Computed values

With r2SCAN shifted to the HSE06 gap with spin–orbit coupling, we obtain for Ba2Sr2BiSbO [I4mm] an ordinary refractive index at 589 nm of 3.35 and a c-axis refractive index at 589 nm of 3.52.
With r2SCAN+U+rVV10 shifted to the HSE06 gap, we obtain for Ca₂FeO₃Br [P4/nmm] an ordinary refractive index at 589 nm of 2.05 and a c-axis refractive index at 589 nm of 2.00.
Calculations on C16H28CuN2O10S4 [P-1] with r2SCAN+rVV10 shifted to the HSE06 gap yield a refractive index at 589 nm at 30° to the c axis of 1.64, a refractive index for 589 nm light polarised at an angle of 53° to the b-axis of 1.81 and a n (λ = 589 nm, E at 30° to a) of 2.05.
With r2SCAN shifted to the HSE06 gap with spin–orbit coupling, we obtain for lead tetrafluoroberyllate (PbBeF₄) [Pnma] an a-axis refractive index at 589 nm of 1.65, a refractive index for 589 nm light polarised parallel to the b-axis of 1.67 and a c-axis refractive index at 589 nm of 1.65. In the lab, PbBeF4 (phase not stated) shows a refractive index of 1.62 (at 589 nm, greatest principal value) and a refractive index of 1.612 (at 589 nm, least principal value).